Calculated properties

Within r2SCAN meta-GGA, ScB4N5 (I-4m2) is found to have a unit cell volume of 144.0 Å³, a number of atoms in the cell of 20 and a volume per atom of 7.201 Å³.
Within DFT (PBE), BaCaSi (Pnma) is found to have a unit cell volume (12 atoms) of 397.0 Å³.
Co3Pd (P4/nmm) was studied in r2SCAN meta-GGA, where its unit cell volume (Z = 2) equals 95.28 Å³.
CuBTeSe (Cc) was studied in PBE0, where its unit cell volume equals 307.7 Å³ and its number of atoms in the cell equals 16.
Within r2SCAN meta-GGA, SrCe5Ni3 (P2_1/m) is found to have a unit cell volume (Z = 2) of 442.6 Å³.
CsRbReO4 (I-4) was studied in CHGNet 0.3.0+D3(BJ) (machine-learned potential), where its unit cell volume (Z = 2) equals 430.8 Å³.
Tm2CdS4 thiospinel was studied in r2SCAN meta-GGA, where its unit cell volume (56 atoms) equals 1371 Å³ and its volume per atom equals 24.49 Å³.
Mg2GeSiO6 (R3) was studied in r2SCAN meta-GGA, where its unit cell volume (hexagonal axes) equals 276.6 Å³ and its number of formula units Z equals 3.
Within PET-MAD-S 1.6 (machine-learned potential), SnHf3O8 (P3m1) is found to have a unit cell volume (Z = 1) of 355.2 Å³.
MnFe5Pt6 (Cmmm) was studied in DFT (PBEsol) (remark: not the ground state), where its unit cell volume equals 324.5 Å³ and its number of atoms in the cell equals 24.
Ba3MgPu2O9 (P-3m1) was studied in r2SCAN+U, where its unit cell volume (Z = 1) equals 230.5 Å³ and its volume per atom equals 15.37 Å³.
WSe2F2 (Cmcm) was studied in rev-vdW-DF2 (remark: doubtful: two programs disagree under rev-vdW-DF2), where its unit cell volume equals 454.4 Å³ and its number of formula units Z equals 4.
Within r2SCAN meta-GGA, PtNiGe (P4/nmm) is found to have a unit cell volume of 81.53 Å³ and a number of atoms in the cell of 6.
Within r2SCAN meta-GGA, MgMn4Ge3 (P4mm) is found to have a unit cell volume (24 atoms) of 400.1 Å³.
Within PET-OMat-S (machine-learned potential), MoAl5 (P6322) is found to have a unit cell volume of 184.5 Å³ and a number of formula units Z of 2.
TiSi (Cmmm) was studied in rVV10, where its unit cell volume equals 58.81 Å³, its number of atoms in the cell equals 4 and its volume per atom equals 14.70 Å³.
Ta2NbMoC3 (R3m) was studied in vdW-DF-cx, where its unit cell volume (hexagonal axes, 21 atoms) equals 251.5 Å³.
Pb4SnSe3Te2 (Cm) was studied in PET-OMAD-S (machine-learned potential), where its unit cell volume (Z = 2) equals 598.3 Å³.
Within PET-OMAD-S+D3(BJ) (machine-learned potential), InGaSeTe (R3m) is found to have a unit cell volume (hexagonal axes, 12 atoms) of 330.7 Å³ and a volume per atom of 27.56 Å³.
YPt2NiB (P4/mmm) was studied in GAM, where its unit cell volume equals 75.22 Å³ and its number of atoms in the cell equals 5.
Within HSE06+D3, Ga3SiCN3 (Pmn21) is found to have a unit cell volume of 172.8 Å³ and a number of atoms in the cell of 16.
zircon-type ScVO4 (I4_1/amd) was studied in r2SCAN meta-GGA, where its unit cell volume (Z = 4) equals 281.3 Å³ and its volume per atom equals 11.72 Å³.
Within DFT-LDA, B27-TiB is found to have a unit cell volume (Z = 4) of 81.61 Å³ and a volume per atom of 10.20 Å³.
Within r2SCAN meta-GGA, ordered Hf0.125Zr0.625Ti0.25 (Immm) is found to have a unit cell volume (16 atoms) of 348.6 Å³ and a volume per atom of 21.79 Å³.
BaScP2O8 (P-3m1) was studied in vdW-DF-cx, where its unit cell volume equals 177.5 Å³, its number of atoms in the cell equals 12 and its volume per atom equals 14.80 Å³.
Cs4SiGeS6 (Cm) was studied in optB88-vdW, where its unit cell volume equals 802.9 Å³ and its number of atoms in the cell equals 24.
FeAl (Pm-3m) was studied in DFT (PBEsol), where its unit cell volume (2 atoms) equals 23.27 Å³.
Within r2SCAN+SOC, MoPt4 (I4/mmm) is found to have a unit cell volume of 152.2 Å³, a number of atoms in the cell of 10 and a volume per atom of 15.22 Å³.
Within DFT (PBE), Ti4CP2 (P-62m) is found to have a unit cell volume (Z = 3) of 288.3 Å³ and a volume per atom of 13.73 Å³.
Within r2SCAN meta-GGA, GaAl2N3 (P3m1) is found to have a unit cell volume (6 atoms) of 64.49 Å³.
Fe2Ni9Zn (P4/mmm) was studied in r2SCAN meta-GGA, where its unit cell volume (12 atoms) equals 130.7 Å³ and its volume per atom equals 10.89 Å³.
RbNaTiF6 (F-43m) was studied in DFT (PBE), where its unit cell volume (Z = 4) equals 615.9 Å³.